Computed values

| crystal | theory | remark | theoretical insulator gap [eV] |
|---|---|---|---|
| a-Sc0.8Ba0.2O1.4/4H-SiC heterojunction | dielectric-dependent PBE0 | a learned potential made the glass | 5.605 |
| a-Sr0.8B0.2O1.1/GaN heterojunction | dielectric-dependent PBE0 | a learned potential made the glass | 5.118 |
| amorphous Y0.8Al0.2O1.5 on GaN | dielectric-dependent PBE0 | a learned potential made the glass | 6.09 |
| a-Zr0.6Hf0.4O2/SiGe heterojunction | dielectric-dependent PBE0 | a learned potential made the glass; this method failed its lab check | 5.633 |
| a-Hf2Lu2O7/4H-SiC heterojunction | dielectric-dependent PBE0 | a learned potential made the glass | 6.029 |
| a-Al0.9Ta0.1O1.6/InGaSb2 heterojunction | dielectric-dependent PBE0 | a learned potential made the glass; this method failed its lab check | 7.155 |
| a-Sc0.6Al0.4O1.5/4H-SiC heterojunction | dielectric-dependent PBE0 | a learned potential made the glass | 6.452 |